Simulation summary

Calculations on RhIrZnIn (space group F-43m) with r2SCAN meta-GGA yield an interband ε2 (3 eV) of 11 and an interband ε2 (5 eV) of 4.2. With r2SCAN meta-GGA, we obtain for La2ScSnC (space group P4/mmm) an interband ε2 (3 eV) of 14 and an interband ε2 (5 eV) of 8.7. Calculations on EuPt4Ag (space group F-43m) with r2SCAN meta-GGA yield an interband ε2 (3 eV) of 12 and an interband ε2 (5 eV) of 6.1. Calculations on Ta2NiGa3 (space group P63/mmc) with r2SCAN meta-GGA yield an interband ε2 (0.5 eV) of 48, an interband ε2 (0.75 eV) of 52, an interband ε2 (1 eV) of 43, an interband ε2 (1.25 eV) of 29, an interband ε2 (1.5 eV) of 21 and an interband ε2 (2 eV) of 19. Calculations on AuSb2Se (space group C2/m) with r2SCAN meta-GGA yield an interband ε2 (0.5 eV) of 96, an interband ε2 (0.75 eV) of 90, an interband ε2 (1 eV) of 61, an interband ε2 (1.25 eV) of 39, an interband ε2 (1.5 eV) of 29 and an interband ε2 (2 eV) of 12. With r2SCAN meta-GGA, we obtain for Mg8Au2Ge (space group Immm) an interband ε2 (3 eV) of 14 and an interband ε2 (5 eV) of 3.0. Calculations on BaPt5Sn2 (space group Immm) with r2SCAN meta-GGA yield an interband ε2 (0.5 eV) of 78, an interband ε2 (0.75 eV) of 46, an interband ε2 (1 eV) of 33, an interband ε2 (1.25 eV) of 27, an interband ε2 (1.5 eV) of 26 and an interband ε2 (2 eV) of 22. Calculations on Sc3Au2Sn3 (space group P-62m) with r2SCAN meta-GGA yield an interband ε2 (3 eV) of 15 and an interband ε2 (5 eV) of 7.5. Calculations on HfNbCAs (space group P-3m1) with r2SCAN meta-GGA yield an interband ε2 (0.5 eV) of 53, an interband ε2 (0.75 eV) of 53, an interband ε2 (1 eV) of 41, an interband ε2 (1.25 eV) of 32, an interband ε2 (1.5 eV) of 25 and an interband ε2 (2 eV) of 19. With r2SCAN meta-GGA, we obtain for Pd2IrS2 (space group Ibam) an interband ε2 (0.5 eV) of 23, an interband ε2 (0.75 eV) of 22, an interband ε2 (1 eV) of 26, an interband ε2 (1.25 eV) of 27, an interband ε2 (1.5 eV) of 22 and an interband ε2 (2 eV) of 19. Calculations on Ti3Pd2Zn (space group P4mm) with r2SCAN meta-GGA yield an interband ε2 (0.5 eV) of 81, an interband ε2 (0.75 eV) of 54, an interband ε2 (1 eV) of 34, an interband ε2 (1.25 eV) of 27, an interband ε2 (1.5 eV) of 27 and an interband ε2 (2 eV) of 25. With r2SCAN meta-GGA, we obtain for Mo5Sb4 (space group I4/m) an interband ε2 (0.5 eV) of 32, an interband ε2 (0.75 eV) of 33, an interband ε2 (1 eV) of 36, an interband ε2 (1.25 eV) of 25, an interband ε2 (1.5 eV) of 21 and an interband ε2 (2 eV) of 18.